Simulation summary

Compound & Symmetry & Theory & Result \\
\hline
karrooite (magnesium dititanate) & - & rigid-ion Morse (force field) & unit-cell volume (Z = 4) 372.8 Å³; volume per atom 11.65 Å³ \\
Na4MnNiCl8 & P2/m & PET-OMat-S (machine-learned potential) & unit-cell volume (14 atoms) 314.3 Å³ \\
CsTlCl3 & Pm-3m & SevenNet-0 (machine-learned potential) & unit-cell volume 174.3 Å³; number of formula units Z 1 \\
rock-salt SrO & Fm-3m & DFT-PBEsol & unit-cell volume 135.3 Å³; number of formula units Z 4; volume per atom 16.92 Å³ \\
Zn₂SnGeP₄ & No. 82 & DFT-HSE06 & unit-cell volume 342.9 Å³; number of formula units Z 2 \\
yttrium zirconium hydride (YZrH₆) & No. 200 & DFT-r2SCAN & unit-cell volume (8 atoms) 62.80 Å³ \\
silver indium zirconium sulfide (AgInZrS₄) & No. 74 & DFT-PBEsol & unit-cell volume (Z = 4) 616.3 Å³ \\
Ba₆Y₂CoTa₃O₁₈ & No. 148 & r2SCAN+rVV10 & unit-cell volume (hexagonal axes) 1332 Å³; number of atoms in the cell 90 \\
ZnCdGa4O8 & F-43m & GFN1-xTB (tight binding) & unit-cell volume 665.6 Å³; number of atoms in the cell 56 \\
Pb₃Ge₂SSe₄ & No. 160 & DFT-PBEsol & unit-cell volume (hexagonal axes) 750.3 Å³; number of atoms in the cell 30 \\
Ga₃N₂As & No. 156 & DFT-PBE & unit-cell volume 91.84 Å³; number of atoms in the cell 6; volume per atom 15.31 Å³ \\
Sr3ZrSn2O9 & Pmm2 & MACE-MPA-0 (machine-learned potential) & unit-cell volume (15 atoms) 212.8 Å³ \\
WC-type molybdenum monocarbide & - & MACE-MPA-0 (machine-learned potential) & unit-cell volume (Z = 1) 20.56 Å³ \\
lead zirconium tantalum oxide (Pb₂ZrTaO₆) & No. 160 & DFT-PBEsol & unit-cell volume (hexagonal axes, 30 atoms) 412.6 Å³ \\
Ti-Ag-Al compound Ti₄AgAl₅ & No. 123 & DFT-r2SCAN & unit-cell volume (Z = 1) 160.8 Å³; volume per atom 16.08 Å³ \\
bismuth molybdenum oxide (Bi₂MoO₆) & No. 64 & r2SCAN+rVV10 & unit-cell volume (36 atoms) 474.5 Å³ \\